{"formula": "Na2PuSnTe4", "sg": "P2/m", "xc": "r2SCAN+rVV10", "states at the Fermi level [per eV per atom]": 0.38}
{"formula": "Ca2Au3", "sg": "Immm", "xc": "r²SCAN", "states at the Fermi level [per eV per atom]": 0.38}
{"formula": "TaNi5Cu2", "sg": "I4/mmm", "xc": "r²SCAN", "states at the Fermi level [per eV per atom]": 0.49}
{"formula": "Ca2AlSi", "sg": "P2_1/m", "xc": "r²SCAN", "states at the Fermi level [per eV per atom]": 0.41}
{"formula": "V15Ru", "sg": "Pm-3m", "xc": "r²SCAN", "states at the Fermi level [per eV per atom]": 1.41}
{"formula": "ZnMn4N3", "sg": "P6_3/mmc", "xc": "r²SCAN", "states at the Fermi level [per eV per atom]": 0.30}
{"formula": "Zr5Pd", "sg": "P4/mmm", "xc": "r²SCAN", "states at the Fermi level [per eV per atom]": 1.04}
{"formula": "Ti4Zn2O", "sg": "Fd-3m", "xc": "r²SCAN", "states at the Fermi level [per eV per atom]": 0.52}